DFT results

zinc-blende AlAs [F-43m], Si on Al's site
functional: DFT-r2SCAN
remark: at or just beyond a band edge in HSE06
trap level E_t − E_v (+/-): 1.92 eV

magnesium zinc oxide Mg2ZnO3 [Cmc21, No. 36], interstitial hydrogen atom (H_i)
functional: DFT-HSE06
trap level E_t − E_v (+/-): 3.89 eV
trap depth E_c − E_t (+/-): 0.40 eV

Ba3TiS5 [I4/mcm], P on S's site, site 16l at 0.15 0.65 0.35
functional: r²SCAN+rVV10 with HSE06 band edges
trap level E_t − E_v (2+/+): 0.20 eV
trap depth E_c − E_t (2+/+): 2.00 eV
trap level E_t − E_v (+/-): 0.94 eV
trap depth E_c − E_t (+/-): 1.27 eV

indium tungsten oxide In6WO12 [R-3, No. 148], vacancy on the tungsten sublattice (V_W)
functional: r²SCAN with HSE06 band edges
trap level E_t − E_v (4+/3+): 1.33 eV
trap depth E_c − E_t (4+/3+): 2.37 eV
trap level E_t − E_v (-/2-): 2.33 eV
trap depth E_c − E_t (-/2-): 1.36 eV

potassium platinum sulfide KPt2S3 [R-3m, No. 166], arsenic substituting for sulfur (As_S)
functional: r²SCAN with HSE06 band edges
trap level E_t − E_v (+/0): 0.59 eV
trap depth E_c − E_t (+/0): 1.53 eV
trap level E_t − E_v (0/-): 1.08 eV
trap depth E_c − E_t (0/-): 1.04 eV

Sr3O(CO4) [I4/mcm], S on O's site, site 16l at 0.12 0.62 0.33
functional: DFT-HSE06
trap level E_t − E_v (3+/2+): 0.51 eV
trap depth E_c − E_t (3+/2+): 6.07 eV
trap level E_t − E_v (2+/0): 1.89 eV
trap depth E_c − E_t (2+/0): 4.69 eV
trap level E_t − E_v (0/2-): 5.39 eV
trap depth E_c − E_t (0/2-): 1.19 eV

cubic scandium sesquioxide, pair made of fluorine substituting for oxygen and a vacancy on the scandium sublattice (F_O–V_Sc)
functional: PBE0
remark: the host may rearrange around F_O–v_Sc(+2); the host may rearrange around F_O–v_Sc(+1)
trap level E_t − E_v (2+/+): 1.04 eV

a-O0.4545Hf0.1818Si0.1818N0.1818, sulfur substituting for oxygen (S_O), site-averaged
functional: DFT-HSE06
remark: this method failed its lab check in oxides; a learned potential made the glass; the carrier often lies away from the defect
trap level E_t − E_v (0/-): 3.82 eV
trap depth E_c − E_t (0/-): 0.56 eV
trap level E_t − E_v (2+/0): 1.17 eV
trap depth E_c − E_t (2+/0): 3.22 eV

ordered Ge0.75Si0.25O2 [P3221, No. 154], chlorine substituting for oxygen (Cl_O), 6c lattice site at (0.19, 0.55, 0.92) in reduced coordinates
functional: r²SCAN with HSE06 band edges
remark: further charges may be stable
trap level E_t − E_v (+/-): 4.33 eV
trap depth E_c − E_t (+/-): 1.53 eV

CuAu-ordered GaAs0.5P0.5, vacancy on the gallium sublattice (V_Ga)
functional: DFT-HSE06
trap level E_t − E_v (2-/3-): 1.20 eV
trap depth E_c − E_t (2-/3-): 0.69 eV

monoclinic hafnium(IV) oxide, pair made of nitrogen substituting for oxygen and strontium substituting for hafnium (N_O–Sr_Hf)
functional: PBE0
remark: N_O–Sr_Hf(0) has rearranged away from the named sites; the host may rearrange around N_O–Sr_Hf(0)
trap level E_t − E_v (2+/0): 2.29 eV
trap level E_t − E_v (0/-): 2.62 eV

Rh2O3(II)-type gallium sesquioxide, silicon substituting for gallium (Si_Ga)
functional: DFT-HSE06
trap level E_t − E_v (+/0): 4.28 eV
trap depth E_c − E_t (+/0): 0.01 eV
lab value: Ga2O3 (β, C2/m): defect level below the conduction band 28.5 meV, or 0.0285 eV (single crystal, for Si, donor, Si concentration 1.43e17 cm-3, temperature-dependent Hall effect), defect level below the conduction band 31 meV (single crystal, for Si, donor, donor density 1.4e17 cm-3, EFG bulk, temperature-dependent Hall effect)